First-principles data

Formula, Space group, Method, Result
Al3NiGe3, "Pmm2, orthorhombic", r²SCAN, conventional cell volume 1265 Å³; number of atoms in the cell 70
BiRhSe, P213, r2SCAN+rVV10, cell volume 251.5 Å³; number of formula units Z 4
PtTmP, "P-6m2, hexagonal", r²SCAN, unit cell volume 55.05 Å³; number of atoms in the cell 3
Pb5SnSeS5, "Pm, monoclinic", r²SCAN, unit cell volume 323.7 Å³; number of formula units Z 1
Hf3IrAu2Al3, P-62m, PBEsol, cell volume (Z = 1) 157.7 Å³; volume per atom 17.52 Å³
germylsodium, "P2_13, cubic", r²SCAN, unit cell volume (Z = 4) 335.0 Å³
GaZnAg4Li2, "P4/mmm, tetragonal", PBEsol, unit-cell volume (Z = 1) 120.5 Å³
half-Heusler CoHfSb, "F-43m, cubic", PBE0, volume of the unit cell 216.8 Å³; number of atoms in the cell 12; volume per atom 18.07 Å³
W2TlNaCs2O8, "P-3m1, trigonal", HSE06, unit cell volume (14 atoms) 288.1 Å³
BiCu2Au2Sb, "I4mm, tetragonal", PBEsol, unit cell volume (12 atoms) 226.6 Å³
Al2GaBAs4, "Cm, monoclinic", r²SCAN, unit-cell volume 327.5 Å³; number of formula units Z 2
SnGaSr, "P6_3mc, hexagonal", HSE06, unit-cell volume 173.7 Å³; number of formula units Z 2; volume per atom 28.95 Å³
AlScN2, "P4/mmm, tetragonal", MACE-MPA-0 (machine-learned potential), conventional cell volume 40.95 Å³; number of formula units Z 1; volume per atom 10.24 Å³
Fe5Mn3, "Cmmm, orthorhombic", r²SCAN, unit cell volume (Z = 2) 197.4 Å³
ordered Cd0.25Zn0.75Se0.5Te0.5, "Pmm2, orthorhombic", optB88-vdW, unit cell volume 228.7 Å³; number of atoms in the cell 8
VTiC, "I-42d, tetragonal", r²SCAN, unit-cell volume (Z = 8) 288.0 Å³
B2 FeTi, -, r2SCAN+rVV10, conventional cell volume 25.16 Å³; number of atoms in the cell 2
WHfN2, "P-3m1, trigonal", PBE, cell volume (4 atoms) 44.03 Å³
Sr3C14O3, "P-6, hexagonal", r2SCAN+rVV10, unit-cell volume 731.4 Å³; number of atoms in the cell 60; volume per atom 12.19 Å³
Ga2AgPdLa, "I-4m2, tetragonal", PBEsol, volume of the conventional unit cell (Z = 2) 197.8 Å³
Cr3Ba3N8, "P3m1, trigonal", r²SCAN, cell volume 208.3 Å³; number of formula units Z 1
Sc4Pb3O9, "R-3m, rhombohedral", PBEsol, "unit cell volume (hexagonal axes, 48 atoms) 657.9 Å³"
Mg5CdS4Te2, "P3m1, trigonal", r2SCANh, unit cell volume (12 atoms) 316.8 Å³
Cs3K2AgCl6, C2/m, r2SCAN+rVV10, unit cell volume (Z = 2) 790.6 Å³